Simulation summary

[PET-OMat-S (machine-learned potential)] Ge₃Si in P6₃mc: unit-cell volume = 182.9 Å³, number of formula units Z = 2, volume per atom = 22.86 Å³
[EAM (force field)] Fe₃Ni₄ in R3: cell volume V (hexagonal axes) = 235.7 Å³, number of atoms in the cell = 21, volume per atom = 11.22 Å³
[r²SCAN+rVV10] Sc₃GeN₂ in P6₃/mmc: conventional cell volume (Z = 2) = 166.6 Å³, volume per atom = 13.88 Å³
[r²SCAN] MnGa₄ in Im3̄m: volume of the conventional unit cell (10 atoms) = 172.7 Å³
[r²SCAN+rVV10] Ba3CuAg in P21/m: volume of the conventional unit cell = 425.9 Å³, number of formula units Z = 2
[PET-MAD-S 1.6 (machine-learned potential)] PtPd₂Al in Fmmm: volume of the conventional unit cell (32 atoms) = 469.8 Å³, volume per atom = 14.68 Å³
[HSE] Pd3Pb in Pm-3m: unit cell volume (4 atoms) = 67.16 Å³
[r²SCAN] Cs₄Tl₂O in R3̄m: cell volume V (hexagonal axes, Z = 9) = 2615 Å³
[PET-OMAD-S+D3(BJ) (machine-learned potential)] Mo₃S₄Se₂ in Cm: volume of the unit cell (Z = 2) = 305.7 Å³
[r²SCAN+rVV10] C₅H₈O₅N₂ in P1̄: volume of the conventional unit cell (Z = 2) = 334.8 Å³
[SevenNet-l3i5 (machine-learned potential)] MnInGaO₄ in R3m (remark: not the ground state): cell volume V (hexagonal axes) = 265.3 Å³, number of formula units Z = 3
[r²SCAN] LaYCuZn in P4mm: cell volume = 93.61 Å³, number of formula units Z = 1, volume per atom = 23.40 Å³
[SevenNet-l3i5+D3(BJ) (machine-learned potential)] PbSi₅N₈ in R3̄m: unit-cell volume (hexagonal axes) = 396.6 Å³, number of atoms in the cell = 42
[r²SCAN] TiSiO₄ in Cmmm: volume of the unit cell (12 atoms) = 109.1 Å³
[PBEsol+D3] B₂Al₂P₃Sb in Cm: cell volume = 274.5 Å³, number of atoms in the cell = 16
[optB88-vdW] chalcopyrite AgGaS₂: unit cell volume = 356.8 Å³, number of atoms in the cell = 16